Simulation summary

Compound  Symmetry  Functional  Remark  Result
TaTi<sub>2</sub>KO<sub>6</sub>  P4mm  PET-OMat-S (machine-learned potential)  not the ground state  cell volume (Z = 1) 142.7 Å³
NpBr3  P63/m  r2SCAN+rVV10  -  cell volume (Z = 2) 238.2 Å³; volume per atom 29.77 Å³